DFT results

Task: estimate the r²SCAN result for Zr$_3$CSb (space group Cmcm, No. 63).
Answer: lightness in the CIE L*a*b* color space 73, CIE a* 1, b* value 6 and CIELAB chroma C* 6

Task: estimate the r²SCAN result for Ti$_4$GaP (space group P4/mcc, No. 124).
Answer: lightness in the CIE L*a*b* color space 79, CIE a* -1, b* value 7 and CIELAB chroma C* 7